According to PBEsol, Y$_{2}$CuAgSn (space group Amm2, orthorhombic) (at a pressure of 4 GPa) (remark: without LO-TO splitting) has a highest optical phonon frequency at Γ of 207 cm⁻¹. According to r²SCAN+rVV10, ZrMoSe$_{3}$Te (space group P3m1, trigonal) (remark: without LO-TO splitting) has a highest optical phonon frequency at Γ of 286 cm⁻¹.